DFT results

vdW-DF-cx predicts that Ru2TiGe [Fm-3m] has a cell volume V (16 atoms) of 218.2 Å³.
r2SCAN meta-GGA predicts that tetragonal Mg₂SnS₄ (magnesium tin sulfide) [I4/mmm, no. 139] has a cell volume (Z = 2) of 283.1 Å³ and a volume per atom of 20.22 Å³.
SevenNet-0 (machine-learned potential) predicts that monoclinic SrMg₂F₆ (strontium magnesium fluoride) [C2/m, no. 12] has a unit cell volume of 263.7 Å³ and a number of atoms in the cell of 18.
DFT (PBEsol) predicts that hexagonal WPt₃ intermetallic [P6₃/mmc, no. 194] has a volume of the unit cell of 120.6 Å³ and a number of formula units Z of 2.
DFT (PBE) gives Co2PtAl2 [I4/mmm] a volume of the conventional unit cell (Z = 2) of 128.3 Å³ and a volume per atom of 12.83 Å³.
r2SCAN meta-GGA gives orthorhombic MoW₃N₂ (molybdenum tungsten nitride) [Pmm2, no. 25] a cell volume of 72.26 Å³, a number of formula units Z of 1 and a volume per atom of 12.04 Å³.
r2SCAN meta-GGA gives cubic Pb3 Po4 Sr1 [Pm3̄m, no. 221] a volume of the conventional unit cell of 303.5 Å³ and a number of atoms in the cell of 8.
EAM (force field) gives tetragonal TaAl₃ intermetallic [P4/mmm, no. 123] (remark: doubtful: it relaxed to a cell whose proportions differ from the given one's by over 8%) a volume of the conventional unit cell (Z = 1) of 68.72 Å³.
DFT (PBEsol) predicts that orthorhombic Al3 As3 Bi2 In2 [Imm2, no. 44] has a unit cell volume (20 atoms) of 566.5 Å³.
MACE-MPA-0 (machine-learned potential) gives hexagonal HfSe (hafnium selenide) [P6₃/mmc, no. 194] a volume of the unit cell (4 atoms) of 77.46 Å³.
r2SCAN meta-GGA predicts that rhombohedral Pb₂Sn₂ZnS₅ (lead tin zinc sulfide) [R3m, no. 160] (remark: doubtful: it relaxed to a cell whose proportions differ from the given one's by over 8%) has a conventional cell volume (hexagonal axes) of 746.8 Å³, a number of atoms in the cell of 30 and a volume per atom of 24.89 Å³.
rev-vdW-DF2 gives orthorhombic Ba₃ZnGa intermetallic [Cmcm, no. 63] a unit-cell volume of 758.4 Å³, a number of atoms in the cell of 20 and a volume per atom of 37.92 Å³.
r2SCAN meta-GGA predicts that monoclinic Y₂ZrO₅ (yttrium zirconium oxide) [P2₁/c, no. 14] has a unit-cell volume of 501.1 Å³ and a number of atoms in the cell of 32.
DFT (PBEsol) predicts that Mn4C [Pm-3m] (remark: doubtful) has a volume of the unit cell (Z = 1) of 51.38 Å³.
r2SCAN+D3(BJ)-ATM gives rhombohedral AgSn₃ intermetallic [R3̄m, no. 166] a cell volume (hexagonal axes, 12 atoms) of 305.0 Å³.
r2SCAN meta-GGA gives tetragonal Al3 P2 Sb1 [P4̄m2, no. 115] a volume of the unit cell (12 atoms) of 278.7 Å³.